First-principles data

Within GFN1-xTB (tight binding), CSi₅ (space group P-6m2) is found to have a volume of the unit cell (12 atoms) of 219.1 Å³. Sc2MnCo3 (space group P-3m1) was studied in PET-OMat-S (machine-learned potential), where its cell volume (Z = 1) equals 83.87 Å³. Within SevenNet-l3i5 (machine-learned potential), Ag2CdSnTe4 (space group Fmm2) is found to have a conventional cell volume of 1119 Å³ and a number of formula units Z of 4. Within DFT (r2SCAN), Ti3B4C (space group P63/mmc) is found to have a cell volume V of 143.0 Å³ and a number of formula units Z of 2. La4Al3InO4 (space group I4mm) was studied in DFT-PBEsol, where its unit-cell volume equals 531.5 Å³, its number of formula units Z equals 2 and its volume per atom equals 22.15 Å³. Within EAM (force field), α-Ti (space group P63/mmc) is found to have a unit cell volume (2 atoms) of 35.73 Å³. USc₂Ag₂Se₆ (space group C2/m) was studied in r²SCAN+rVV10, where its cell volume (Z = 2) equals 537.7 Å³. Within DFT-PBEsol, Hg₃Pb₂SeTe₄ (space group Imm2) is found to have a conventional cell volume of 697.5 Å³ and a number of formula units Z of 2. Within PBE+D3, ordered In₀.₄Ga₀.₆P₀.₂As₀.₈ (space group R3m) is found to have a conventional cell volume (hexagonal axes) of 752.2 Å³ and a number of atoms in the cell of 30. Within DFT-PBE, HfW5N6 (space group P-31m) is found to have a volume of the conventional unit cell of 125.5 Å³ and a number of formula units Z of 1. RbAuI3 (space group C2/m) was studied in DFT (r2SCAN), where its unit cell volume equals 842.0 Å³ and its number of formula units Z equals 4. Within r²SCANh, PtKRbC₂ (space group P3m1) is found to have a cell volume (5 atoms) of 125.2 Å³. VLiOS (space group P3m1) was studied in DFT-PBE, where its cell volume V equals 46.49 Å³, its number of atoms in the cell equals 4 and its volume per atom equals 11.62 Å³. Within DFT (LDA), Al₂FeO₄ (space group Fd-3m) is found to have a cell volume V of 520.2 Å³ and a number of formula units Z of 8. Within r²SCAN+rVV10, Bi₂InK (space group I4/mcm) is found to have a unit cell volume of 515.2 Å³ and a number of atoms in the cell of 16. Within DFT-PBEsol, Ni₃H₂Se (space group I4/mmm) is found to have a unit cell volume (Z = 4) of 235.7 Å³ and a volume per atom of 9.820 Å³. AgNi₄Nb (space group F-43m) was studied in DFT (r2SCAN), where its unit cell volume (24 atoms) equals 298.2 Å³ and its volume per atom equals 12.43 Å³. Within HISS, MnTl₃Cl₅ (space group I4/mcm) is found to have a volume of the conventional unit cell (Z = 4) of 1059 Å³. SnGaSrH (space group P3m1) was studied in DFT (r2SCAN), where its cell volume (Z = 1) equals 88.49 Å³. Within DFT-PBEsol, SnCd₃S₂TeSe (space group Pmm2) is found to have a unit cell volume (8 atoms) of 184.5 Å³ and a volume per atom of 23.06 Å³. La₂Ba₂GeS₃ (space group Pmma) was studied in DFT-PBEsol, where its cell volume V equals 466.6 Å³, its number of formula units Z equals 2 and its volume per atom equals 29.16 Å³. ordered GeZr₀.₅Ti₀.₅O₃ (space group Pmm2) was studied in SevenNet-l3i5 (machine-learned potential), where its unit cell volume equals 143.0 Å³, its number of atoms in the cell equals 10 and its volume per atom equals 14.30 Å³. Within r²SCAN+rVV10, Mo₂W₂Te₅Se₃ (space group Pm) is found to have a unit cell volume of 287.5 Å³ and a number of formula units Z of 1. TiGe₂ (space group P6₂22) was studied in DFT (r2SCAN), where its cell volume equals 142.1 Å³, its number of formula units Z equals 3 and its volume per atom equals 15.79 Å³.